| formula | symmetry | functional | remark | energy advantage of parallel spin alignment over the best alternative arrangement [meV per magnetic atom] |
|---|---|---|---|---|
| Hf6Ge | Cmcm | r²SCAN | the magnetic order is undecided | -4 |
| Cu7PdO6 | C2/m | r2SCAN+U | - | -19 |